Calculated properties

DFT-PBEsol gives MgCd₂Se₃ in P3m1 a lowest optical phonon at the zone centre (negative if imaginary) of 29.65 cm⁻¹, a mean linear thermal expansion coefficient at 300 K of 3.490 10⁻⁶/K, a mean Grüneisen parameter at 300 K of 0.370, a heat capacity at constant pressure at 300 K of 142.50 J/(mol K) and an entropy at 298.15 K of 239.28 J/(mol K). DFT-PBEsol predicts that fergusonite YNbO4 in C2/c has a lowest optical phonon at the zone centre (negative if imaginary) of 135.1 cm⁻¹, a mean linear thermal expansion coefficient at 300 K of 8.094 10⁻⁶/K, a mean Grüneisen parameter at 300 K of 1.423, a heat capacity at constant pressure at 300 K of 115.14 J/(mol K) and an entropy at 298.15 K of 111.30 J/(mol K).